Within r²SCAN, the 121Sb Mössbauer spectrum of As1 Mn7 O12 Sb1 (Imma, no. 74) is found to have an isomer shift against InSb (Sb) of 7.50 mm/s, a quadrupole coupling (Sb) of 0.98 mm/s, a field gradient Vzz (Sb) of -2.24 ×10²¹ V/m² and a field gradient's asymmetry (Sb) of 0.67. The 121Sb Mössbauer spectrum of Br1 La5 Sb3 (P6<sub>3</sub>/mcm, no. 193) was studied in r²SCAN+rVV10, where its isomer shift against InSb (Sb) equals 1.33 mm/s, its quadrupole coupling (Sb) equals -2.39 mm/s, its field gradient Vzz (Sb) equals 5.46 ×10²¹ V/m² and its field gradient's asymmetry (Sb) equals 0.17. The 121Sb Mössbauer spectrum of Rh2 Sb1 Sn1 (P2<sub>1</sub>/m, no. 11) was studied in r²SCAN, where its isomer shift against InSb (Sb) equals 1.31 mm/s, its quadrupole coupling (Sb) equals -5.39 mm/s, its field gradient Vzz (Sb) equals 12.3 ×10²¹ V/m² and its field gradient's asymmetry (Sb) equals 0.85. The 121Sb Mössbauer spectrum of Ba3CrSb2O9 (P-3m1) was studied in r²SCAN, where its isomer shift against InSb (Sb) equals 3.56 mm/s, its quadrupole coupling (Sb) equals 0.61 mm/s, its field gradient Vzz (Sb) equals -1.38 ×10²¹ V/m² and its field gradient's asymmetry (Sb) equals 0.00. Within r²SCAN, the 121Sb Mössbauer spectrum of Mg3 Rh3 Sb1 (R-3m, no. 166) is found to have an isomer shift against InSb (Sb) of 2.85 mm/s, a quadrupole coupling (Sb) of -1.98 mm/s, a field gradient Vzz (Sb) of 4.52 ×10²¹ V/m² and a field gradient's asymmetry (Sb) of 0.00. The 121Sb Mössbauer spectrum of Rh5Ga2Sb (Pbam) was studied in r²SCAN, where its isomer shift against InSb (Sb) equals 3.10 mm/s, its quadrupole coupling (Sb) equals -4.88 mm/s, its field gradient Vzz (Sb) equals 11.1 ×10²¹ V/m² and its field gradient's asymmetry (Sb) equals 0.01. The 121Sb Mössbauer spectrum of F5 Sb1 V1 (C2/c, no. 15) was studied in r²SCAN, where its isomer shift against InSb (Sb) equals -7.41 mm/s, its quadrupole coupling (Sb) equals 9.98 mm/s, its field gradient Vzz (Sb) equals -22.8 ×10²¹ V/m² and its field gradient's asymmetry (Sb) equals 0.70. The 121Sb Mössbauer spectrum of F7 Sb1 Xe1 (P2<sub>1</sub>/c, no. 14) was studied in r²SCAN+rVV10, where its isomer shift against InSb (Sb) equals 9.75 mm/s, its quadrupole coupling (Sb) equals -4.02 mm/s, its field gradient Vzz (Sb) equals 9.16 ×10²¹ V/m² and its field gradient's asymmetry (Sb) equals 0.14. The 121Sb Mössbauer spectrum of C<sub>8</sub>H<sub>9</sub>CuF<sub>8</sub>N<sub>4</sub>Sb (P4/nmm, no. 129) was studied in r²SCAN+rVV10, where its isomer shift against InSb (Sb) equals 9.86 mm/s, its quadrupole coupling (Sb) equals 0.93 mm/s, its field gradient Vzz (Sb) equals -2.13 ×10²¹ V/m² and its field gradient's asymmetry (Sb) equals 0.00. The 121Sb Mössbauer spectrum of C2 Ge1 Nb4 Sb1 (P-6m2, no. 187) was studied in r²SCAN, where its isomer shift against InSb (Sb) equals 0.58 mm/s, its quadrupole coupling (Sb) equals 7.06 mm/s, its field gradient Vzz (Sb) equals -16.1 ×10²¹ V/m² and its field gradient's asymmetry (Sb) equals 0.00. Within r²SCAN, the 121Sb Mössbauer spectrum of Sb1 Sn4 Sr3 (I4/mcm, no. 140) is found to have an isomer shift against InSb (Sb) of 0.47 mm/s, a quadrupole coupling (Sb) of -1.41 mm/s, a field gradient Vzz (Sb) of 3.22 ×10²¹ V/m² and a field gradient's asymmetry (Sb) of 0.00. Within r²SCAN, the 121Sb Mössbauer spectrum of N1 Sb2 Zr6 (C2/m, no. 12) is found to have an isomer shift against InSb (Sb) of 2.15 mm/s, a quadrupole coupling (Sb) of -2.78 mm/s, a field gradient Vzz (Sb) of 6.35 ×10²¹ V/m² and a field gradient's asymmetry (Sb) of 0.02.